Computed values

compound, symmetry, system, theory, remark, result, measured
Na2Er2O(BO3)2, P21/c, -, r2SCAN, -, average on-site harmonic force constant for sodium 57 N/m; average on-site harmonic force constant for erbium 248 N/m; average on-site harmonic force constant for boron 631 N/m; average on-site harmonic force constant for oxygen 297 N/m, -
Y2ScAg, Imm2, -, r2SCAN, -, net magnetization 0.00 Bohr magnetons per atom, -
Ag7Sn, Fm-3m, "neutral Ag-on-Sn antisite, 32-atom cell, Ag-rich", r2SCAN+SOC, doubtful: it includes the strain energy of another functional's geometry, energy of formation 0.04 eV, -
gray arsenic, R-3m, -, rVV10, -, calculated band gap 0.00 eV, As (grey amorphous): band gap 1.2 eV (300 K)
ZrTi2PtN, P4/mmm, -, r2SCAN, -, net magnetization 0.03 Bohr magnetons per atom, -
Sc2InN, C2/m, -, PET-OMat-S (machine-learned potential), -, cell volume per atom 17.4 Å³/atom, -
2H-moly disulfide, P63/mmc, F–C defect pair (F_S–C_S), r2SCAN, -, acceptor level (0/-) above E_v 0.24 eV, -
BaSr2RhO5, Immm, -, r2SCAN, -, vibrational free energy at 50 K 51 meV/atom; vibrational free energy at 100 K 49 meV/atom; vibrational free energy at 200 K 36 meV/atom; vibrational free energy at 298 K 15 meV/atom; vibrational free energy at 600 K -90 meV/atom; vibrational free energy at 1000 K -286 meV/atom, -
NaAg2PtCl8, P2/m, -, r2SCAN+rVV10, -, Fermi-level DOS including spin-orbit effects 0.18 per eV per atom, -
MgScHf, P3m1, -, HSE06, -, mean density of states in a window of roughly ±0.2 eV centred on E_F 0.575 states/eV per atom; Fermi-surface average of v_F 2.520 10⁵ m/s; polycrystalline shear modulus in the Voigt-Reuss-Hill approximation 43.81 GPa; E_VRH 106.6 GPa; stiffness matrix element C11 136.7 GPa; stiffness matrix element C12 40.78 GPa, -
Fe2Co3Si, P-3m1, -, r2SCAN, -, net magnetization 1.79 Bohr magnetons per atom, -
Nb3GaSi, Cmmm, -, r2SCAN, -, E_f -0.61 eV per atom, -
PbTaF7, P21/m, -, r2SCAN, -, modulus of rigidity 25.3 GPa; modulus of elasticity 65.9 GPa; negative ratio of transverse to axial strain 0.30; D_calc 7.12 g/cm^3; hydrostatic bulk modulus 54.4 GPa; universal anisotropic index 0.57, -
La2ScZnO, P4/mmm, -, r2SCAN, -, occupation n_5d per La atom 2.5; DOS-weighted average of E − E_F over occupied La 5d states -1.51 eV; occupation n_4f per La atom 0.1; DOS-weighted average of E − E_F over occupied La 4f states -1.76 eV; occupation n_3d per Sc atom 1.6; DOS-weighted average of E − E_F over occupied Sc 3d states -1.92 eV, -
InZr4S8, R-3m, -, r2SCAN+rVV10, -, Zr–S nearest-neighbor distance 2.56 Å; In–S nearest-neighbor distance 2.92 Å, -
Na3BeAlSi2O8, P21212, -, r2SCAN, -, modulus of rigidity 51.7 GPa; modulus of elasticity 128 GPa; negative ratio of transverse to axial strain 0.23; D_calc 2.69 g/cm^3; hydrostatic bulk modulus 80.0 GPa; universal anisotropic index 0.41, "density 2.4 g/cm³ (orthorhombic, single crystal, measured density)"